| compound | symmetry | system | theory | remark | result |
|---|---|---|---|---|---|
| rhombohedral LaOF | - | interstitial hydrogen atom (H_{i}) | DD-RSH-CAM | - | trap level Et − Ev (+/-) 4.60 eV; trap depth Ec − Et (+/-) 2.93 eV |
| Zn2SrSb2 | P-3m1 | strontium vacancy (V_{Sr}) | r²SCAN+rVV10 with HSE06 band edges | - | trap level Et − Ev (0/-) 0.01 eV; trap depth Ec − Et (0/-) 0.36 eV; trap level Et − Ev (-/2-) 0.05 eV; trap depth Ec − Et (-/2-) 0.33 eV |
| Al4SiO8 | C2/m | oxygen vacancy (V_{O}), crystallographic site 4i, (x, y, z) = (0.36, 0, 0.54) | HSE06 hybrid DFT | further charges may be stable | trap level Et − Ev (2+/0) 3.54 eV; trap depth Ec − Et (2+/0) 3.09 eV |
| antifluorite Be2C | - | aluminum at the carbon position (Al_{C}) | HSE06 hybrid DFT | - | trap level Et − Ev (2+/+) 0.33 eV; trap depth Ec − Et (2+/+) 1.58 eV; trap level Et − Ev (+/0) 0.88 eV; trap depth Ec − Et (+/0) 1.04 eV; trap level Et − Ev (0/-) 1.28 eV; trap depth Ec − Et (0/-) 0.63 eV |
| double perovskite WMgBa2O6 | Fm-3m | cobalt at the magnesium position (Co_{Mg}) | HSE06 hybrid DFT | - | trap level Et − Ev (3+/2+) 0.50 eV; trap depth Ec − Et (3+/2+) 3.82 eV; trap level Et − Ev (2+/+) 0.60 eV; trap depth Ec − Et (2+/+) 3.72 eV; trap level Et − Ev (+/0) 1.33 eV; trap depth Ec − Et (+/0) 2.98 eV |
| GaP | - | complex of cadmium at the gallium position and cadmium at the gallium position (Cd_{Ga}–Cd_{Ga}) | r2SCAN meta-GGA | - | trap level Et − Ev (-/2-) 0.47 eV |
| ordered CdTe0.5Se0.5 | I-42d | selenium-on-cadmium antisite defect (Se_{Cd}) | r²SCAN+rVV10 with HSE06 band edges | further charges may be stable | trap level Et − Ev (2+/+) 0.05 eV; trap depth Ec − Et (2+/+) 1.42 eV; trap level Et − Ev (+/0) 0.24 eV; trap depth Ec − Et (+/0) 1.23 eV; trap level Et − Ev (0/2-) 1.32 eV; trap depth Ec − Et (0/2-) 0.14 eV |
| Sn2CaF6 | P-1 | indium at the tin position (In_{Sn}), crystallographic site 2i, (x, y, z) = (0.49, 0.24, 0.13) | DD-RSH-CAM | - | trap level Et − Ev (+/0) 2.54 eV; trap depth Ec − Et (+/0) 3.12 eV; trap level Et − Ev (0/-) 2.76 eV; trap depth Ec − Et (0/-) 2.90 eV |
| monoclinic Ga2O3 | - | complex of fluorine at the oxygen position and iron at the gallium position (F_{O}–Fe_{Ga}) | HSE06 hybrid DFT | - | trap level Et − Ev (2+/+) 0.32 eV; trap depth Ec − Et (2+/+) 3.86 eV; trap level Et − Ev (+/0) 3.05 eV; trap depth Ec − Et (+/0) 1.13 eV |
| Sc2Se3 | C2/m | selenium vacancy (V_{Se}), crystallographic site 4i, (x, y, z) = (0.26, 0, 0.75) | r²SCAN with HSE06 band edges | further charges may be stable | trap level Et − Ev (2+/+) 1.35 eV; trap depth Ec − Et (2+/+) 0.05 eV; trap level Et − Ev (+/0) 1.39 eV; trap depth Ec − Et (+/0) 0.01 eV |
| SrRa2Se3 | P-3m1 | lithium at the strontium position (Li_{Sr}) | r²SCAN+rVV10 with HSE06 band edges | further charges may be stable | trap level Et − Ev (0/-) 0.74 eV; trap depth Ec − Et (0/-) 2.22 eV |
| BiBaBS4 | C2/m | lanthanum at the barium position (La_{Ba}) | r²SCAN with HSE06 band edges | further charges may be stable | trap level Et − Ev (2+/+) 0.71 eV; trap depth Ec − Et (2+/+) 2.07 eV |